r²SCAN predicts that Ba2PtAu2 (Cmcm) has a ΔHf of -0.80 eV per atom.

r²SCAN gives CdBe3Te4 (P-4m2) an electronic contribution to the dielectric constant from r2SCAN of 7.12.